LaBi2RuO8 [Cmmm] was studied in r2SCAN, where its magnetic moment equals 0.0 μB per atom.

Within r2SCAN, trigonal Li6O2(O2) [P3m1] is found to have a magnetic moment of 0.0 μB per atom.

tetragonal ScMn2Al [P4mm] was studied in r2SCAN, where its magnetic moment equals 0.0 μB per atom.

Within LDA, Co12PdRu3 [P-6m2] is found to have a magnetic moment of 1.0 μB per atom.

Within rVV10, rhombohedral Cu2RhBr6 [R-3] (in the unit cell of Cu2RhCl6) is found to have a magnetic moment of 0.1 μB per atom.

monoclinic Gd2WO6 was studied in r2SCAN, where its magnetic moment equals 0.0 μB per atom.

orthorhombic NbON (niobium oxynitride) [Pca21] was studied in r2SCAN, where its magnetic moment equals 0.0 μB per atom.

LaCu2O4 [C2/c] was studied in r2SCAN (remark: the magnetic order is undecided), where its magnetic moment equals 0.0 μB per atom.

Within r2SCAN+rVV10, Fr2NaEuBr6 [Fm-3m] is found to have a magnetic moment of 0.0 μB per atom.

orthorhombic Sc4Sn [Imma] was studied in r2SCAN, where its magnetic moment equals 0.6 μB per atom.

trigonal CuAsF6 (copper(I) hexafluoroarsenate) [P-31c] was studied in r2SCAN, where its magnetic moment equals 0.0 μB per atom.

Within PBEsol, orthorhombic CrPt [Pmma] ((001) plane strained biaxially by -3%, remaining dimensions unchanged) is found to have a magnetic moment of 0.0 μB per atom.